Computed values

Within r2SCAN with HSE06 band edges, the AuAl$_{2}$/4H-SiC (0001) metal-semiconductor junction (remark: this method failed its lab check) is found to have an electron barrier of 1.74 eV and a hole barrier of 1.40 eV.
Within PET-OMAD-S+D3(BJ) (machine-learned potential), BaCaAg$_{4}$S$_{4}$ [C2/m, monoclinic] is found to have a lowest optical phonon at the zone centre (negative if imaginary) of 48.13 cm⁻¹.